## VPt4 (I4/m)
HSEsol results
unit cell volume: 142.9 Å³
number of atoms in the cell: 10
volume per atom: 14.29 Å³